Within derived from AFQMC on cohesion (with the RPA's size correction), HgZnTeS in R3m is found to have a correlation contribution to the cohesive energy of 1.17 eV per atom.